First-principles data

compound & space group & case & theory & remark & result \\
\hline
monoclinic Br$_{5}$IRb$_{6}$ & C2/m, No. 12 & - & r2SCAN+rVV10 & - & Rb-projected mean phonon frequency 72 cm⁻¹; I-projected mean phonon frequency 61 cm⁻¹; Br-projected mean phonon frequency 72 cm⁻¹ \\
TlHfSe2F & P21/m & - & r2SCAN+rVV10 & - & m$_{e}$* (DOS) 2.5 m0; conduction band effective density of states N$_{c}$ at 300 K 1e+20 cm^-3; gap to the next-higher conduction band 0.33 eV; effective mass of holes 1.1 m0; hole DOS effective mass 2.7 m0; valence-band effective DOS at 300 K 1.1e+20 cm^-3 \\
rhombohedral Mg$_{2}$Ni$_{3}$Zn & R$\bar{3}$m, No. 166 & - & r2SCAN & - & N_3d(E$_{F}$) of Ni in states/(eV·Ni atom) 0.89; N_3d(E$_{F}$) of Zn in states/(eV·Zn atom) 0.023 \\
triclinic C$_{16}$H$_{20}$CuN$_{14}$ & P$\bar{1}$, No. 2 & - & HSE06 & - & computed band gap 3.75 eV \\
monoclinic Bi$_{3}$FO$_{4}$ & C2, No. 5 & - & r2SCAN & - & mean Bader charge on bismuth atoms 1.93 e; mean Bader charge on oxygen atoms -1.24 e; mean Bader charge on fluorine atoms -0.85 e \\
monoclinic Ba$_{2}$IO$_{2}$SSb & P2$_{1}$/m, No. 11 & recoil-free γ-ray resonance absorption by antimony-121 & r2SCAN+rVV10 & - & isomeric shift of Sb referred to InSb -0.98 mm/s; quadrupole coupling eQV_zz at the Sb site 14.31 mm/s; V$_{zz}$ at the Sb nucleus -32.6 ×10²¹ V/m²; η$_{Q}$(Sb) 0.06 \\
In3S2 & C2/m & - & PBEsol & - & average DOS within approximately ±0.4 eV of the Fermi level 0.217 states/eV per atom; Γ-point frequency of the computational cell's topmost phonon branch 223.6 cm⁻¹ \\
cubic NaSbTe$_{2}$ & Fd$\bar{3}$m, No. 227 & - & r2SCAN & - & electronic contribution to the dielectric constant from r2SCAN 13.98 \\
cubic Ag$_{7}$Au & Fm$\bar{3}$m, No. 225 & - & r2SCAN & - & cell volume per atom 17.3 Å3/atom \\
stannite-type Cu$_{2}$GeTe$_{4}$Zn & - & - & r2SCAN+rVV10 & may be too low, without LO-TO splitting & upper limit of the phonon spectrum 233 cm⁻¹ \\
cubic CoGaMn$_{2}$ & F$\bar{4}$3m, No. 216 & - & SevenNet-l3i5 (machine-learned potential) & - & lowest zone-center optical phonon frequency (negative if imaginary) 18.69 cm⁻¹ \\
hexagonal CrRh$_{2}$ & P6$_{3}$/mmc, No. 194 & +2% (11$\bar{2}$0) biaxial strain, out-of-plane dimension fixed & HSE06 & - & computed band gap 0.00 eV \\
Mn3SiO4F2 & Pnma & - & r2SCAN+U & without LO-TO splitting & top zone-centre optical mode 953 cm⁻¹ \\
dolomite-type B$_{2}$CaO$_{6}$Sn & - & Al-on-Sn substitution & r2SCAN with HSE06 band edges & further charges may be stable & zero-phonon line for electron capture in charge state 0 4.09 eV; E$_{rel}$ (e⁻ capture at q = 0) 1.38 eV; mean phonon energy E$_{ph}$ for capture of an electron by the 0 charge state 91 meV; HR factor S, lower limit (e⁻ capture, charge state 0) 15.2; classical NMP barrier (e⁻ capture, initial charge state 0) 1.33 eV; free-to-bound emission peak (radiative electron capture, initial q = 0) 2.71 eV \\
rhombohedral B$_{2}$InO$_{6}$Sc & R$\bar{3}$, No. 148 & temperature: 300 K & r2SCAN & - & phonon frequency below which 50% of the heat is carried 82 cm⁻¹; phonon frequency below which 90% of the heat is carried 224 cm⁻¹ \\
LaLi5 & F-43m & - & HSE06 & - & average DOS within approximately ±0.2 eV of the Fermi level 0.474 states/eV per atom; G$_{Hill}$ 8.64 GPa; Young's modulus (Voigt–Reuss–Hill average) 22.28 GPa; C$_{11}$ 28.89 GPa; C$_{12}$ 12.08 GPa; C$_{44}$ 8.79 GPa \\
tetragonal AlNNd$_{2}$O$_{3}$ & I4mm, No. 107 & temperature: 600 K & r2SCAN & - & phonon frequency below which 50% of the heat is carried 85 cm⁻¹; phonon frequency below which 90% of the heat is carried 470 cm⁻¹ \\
tetragonal BaO$_{4}$Pd$_{2}$ & I4$_{1}$/a, No. 88 & - & r2SCAN & - & net spin moment 0.28 μB/atom \\
orthorhombic SnTi$_{3}$ & - & [100], [010] shear strain component = +1.12% & r2SCAN & - & average distance from each atom to its closest neighbor 2.819 Å; shortest bond length from Sn to its first coordination sphere 2.865 Å; distance from Sn to its farthest first-shell neighbor 3.069 Å \\
tetragonal AgGa$_{3}$Ir$_{4}$ & P4/mmm, No. 123 & - & PET-MAD-S 1.6 (machine-learned potential) & - & G$_{Hill}$ 72.24 GPa; Young's modulus (Voigt–Reuss–Hill average) 194.2 GPa; C$_{11}$ 307.2 GPa; C$_{12}$ 154.0 GPa; C$_{13}$ 169.5 GPa; C$_{33}$ 266.5 GPa \\
Ba3(CO3)Cl4 & Pnma & (001) surface, ending in Cl over Ba & r2SCAN & - & depth of empty surface states below the conduction band minimum 0.20 eV; mean tensile surface stress (τ$_{11}$ + τ$_{22}$)/2 0.4 N/m \\
MgCd3In2Bi2 & Fmmm & - & SevenNet-0 (machine-learned potential) & doubtful: it relaxed to a cell whose proportions differ from the given one's by over 8% & Γ-point frequency of the computational cell's topmost phonon branch 134.8 cm⁻¹ \\
Cr3Mg4Al4 & Cm & - & PET-OMat-S (machine-learned potential) & - & cell volume per atom 17.2 Å3/atom \\
tetragonal Hf$_{5}$Si$_{4}$Ta & P4/m, No. 83 & - & r2SCAN & - & real part of the dielectric function at 633 nm 3.6; imaginary part of the relative permittivity at 633 nm 19 \\
Ca2FeNbO6 & P21/c & - & r2SCAN+U shifted to the HSE06 gap & - & threshold energy for direct absorption of 1 per micrometer 3.76 eV; computed absorption onset energy minus bandgap 0.22 eV; threshold energy for direct absorption of 10 per micrometer 4.28 eV; direct absorption coefficient at 589 nm 0.00 per μm; theoretical maximum power conversion efficiency of a 0.5 μm thick solar cell from direct absorption 0.4 % \\
Fd-3m Lu2Sn2O7(110) on F-43m InP(110) & - & - & r2SCAN+rVV10 & - & interfacial work of separation 0.927 J m⁻²; shortest interatomic distance across the interface 1.63 Å; potential step due to the interface dipole -0.714 eV \\
La2Ru5Ga9 & I4/mmm & - & r2SCAN & - & electron–phonon mass-enhancement parameter λ 0.22; percentage of the electron-phonon coupling constant λ from the three lowest branches 12 %; SC transition temperature (Tc) 0.00 K; anisotropic superconducting transition temperature 0.00 K; renormalized Sommerfeld coefficient γ$_{0}$(1 + λ$_{ep}$) 12 mJ/(K² mol of formula units); density of states at the Fermi level for both spins 0.26 per eV per atom \\
Sc2InAlN4 & Pm & -2% uniaxial strain along [010] & PBEsol & - & strain energy 2.532 meV atom⁻¹; tension-positive uniaxial stress -3.107 GPa \\
orthorhombic NNb$_{3}$ & Pnma, No. 62 & - & r2SCAN & - & ε$_{2}$^inter(0.5 eV) 94; ε$_{2}$^inter(0.75 eV) 60; ε$_{2}$^inter(1 eV) 43; ε$_{2}$^inter(1.25 eV) 38; ε$_{2}$^inter(1.5 eV) 36; ε$_{2}$^inter(2 eV) 29 \\
tetragonal In$_{3}$Pt$_{4}$Sr$_{2}$Y & P$\bar{4}$m2, No. 115 & - & r2SCAN & - & mean Bader basin volume V$_{Bader}$ of Sr 19.9 Å³; mean Bader basin volume V$_{Bader}$ of Y 16.6 Å³; mean Bader basin volume V$_{Bader}$ of Pt 30.3 Å³; mean Bader basin volume V$_{Bader}$ of In 21.5 Å³ \\
orthorhombic CaYZn$_{4}$(100) & Immm, No. 71 & 4.4 Å slab & r2SCAN & - & average DOS within approximately ±0.2 eV of the Fermi level 0.913 states/eV per atom \\
La2SiO5 & C2/c & - & r2SCAN & - & Pugh's ratio B/G 1.88; longitudinal sound velocity v$_{L}$ 4.65 km s⁻¹; shear-wave speed c$_{s}$ 2.59 km s⁻¹; average speed of sound 2.89 km s⁻¹; Debye temp. 339 K; minimum lattice thermal conductivity 0.85 W/(m·K) \\